Calculated properties

compound; space group; case; method; remark; result
MoWSe4; P-6m2, no. 187; electron carriers; r2SCAN + spin-orbit coupling; The undoped crystal's own electrons and holes change the coefficient by 10 μV/K or more up to 10¹⁸ per cm³ at 900 K, and the second set's often at heavier doping and lower temperature too. Those values hang on the gap, and on giving electrons and holes the same relaxation time. r2SCAN usually makes a gap too narrow. HSE06 gives these bands a gap of 1.30 eV; "thermopower S with 1e+18 carriers/cm³ at 900 K -537 μV K⁻¹; thermopower S with 1e+19 carriers/cm³ at 900 K -538 μV K⁻¹; thermopower S with 1e+20 carriers/cm³ at 900 K -344 μV K⁻¹; thermopower S with 1e+21 carriers/cm³ at 900 K -158 μV K⁻¹"
Ba2InNbO6; Fm-3m; La on Ba's site; HSE06 hybrid DFT; further charges may be stable; "(+/0) donor level above the valence band 4.35 eV; (+/0) donor level below the conduction band 0.77 eV"
PtNiCa2O6; C2/m, no. 12; -; r2SCAN+U; -; "Ni NQCC (absolute value) 3.68 MHz; max. NQR freq. (Ni) 1.87 MHz"
RuFe2ScC; P4/mmm, no. 123; -; r2SCAN meta-GGA; -; "imaginary part of the interband dielectric function at 0.5 eV 54; imaginary part of the interband dielectric function at 0.75 eV 34; imaginary part of the interband dielectric function at 1 eV 23; imaginary part of the interband dielectric function at 1.25 eV 18; imaginary part of the interband dielectric function at 1.5 eV 19; imaginary part of the interband dielectric function at 2 eV 22"
delta-titanium(III) nitride; -; single cobalt impurity atom; r2SCAN meta-GGA; "it replaces Ti; with a chemical potential of -2.86 eV for the replaced atom"; enthalpy of solution from the pure element 0.94 eV
Na2PtO2; Immm; -; r2SCAN meta-GGA; -; formation energy from the elements -1.25 eV per atom
half-Heusler NiYSb; -; (100) slab, top layer Ni, then YSb; r2SCAN meta-GGA; -; work function φ 3.45 eV
TlKTeO3; P-3, no. 147; -; r2SCAN meta-GGA; -; energy separation ΔE to the next valence band 0.46 eV
Ac3Pa2N5S2; I4/mmm; -; r2SCAN shifted to the HSE06 gap + spin-orbit coupling; -; "refractive index in the long-wavelength limit 2.60; high-frequency dielectric constant 6.75; refractive index at a wavelength of 589 nm 2.75; double refraction at long wavelengths 0.042; double refraction for 589 nm light 0.058; direct absorption edge (α = 1 μm⁻¹) 2.87 eV"
VNb2Zr2N5; P3m1, no. 156; -; MS-PBEl; -; average DOS within approximately ±0.2 eV of the Fermi level 0.361 states/eV per atom
GaPd4La2P3; P-4m2, no. 115; -; r2SCAN meta-GGA; -; "La-5d N(EF) per eV per La atom 0.39; La-4f N(EF) per eV per La atom 0.10; Pd-4d N(EF) per eV per Pd atom 0.28; Ga-4s N(EF) per eV per Ga atom 0.12; Ga-4p N(EF) per eV per Ga atom 0.31; P-3p N(EF) per eV per P atom 0.39"
Zn4CdSe3Te2; Cm, no. 8; under biaxial strain of -0.8% in the (001) plane; HSE06 hybrid DFT; -; electron effective mass 0.12 m0
BaCu5P3; Cmcm; -; r2SCAN meta-GGA; -; "mean Bader effective charge QB of Ba 1.30 e; mean Bader effective charge QB of Cu 0.25 e; mean Bader effective charge QB of P -0.84 e"
tantalum hemicarbide (10-10)/boron arsenide (110) interface; -; -; r2SCAN+rVV10; -; "shortest interatomic distance across the interface 2.14 Å; interface dipole Δ -0.37 eV"
CoSrKH6; F-43m, no. 216; -; r2SCAN meta-GGA; -; max. NQR freq. (H) 0.052 MHz
interface of aluminum arsenide with InxGa1−xAs (x = 0.125) (substrate: GaAs(001)); -; -; HSE06 + spin-orbit coupling; -; "conduction band offset (In0.125Ga0.875As relative to AlAs) -0.246 eV; valence band offset (AlAs relative to In0.125Ga0.875As) -0.636 eV; calculated bandgap of AlAs 1.971 eV; calculated bandgap of In0.125Ga0.875As 1.089 eV"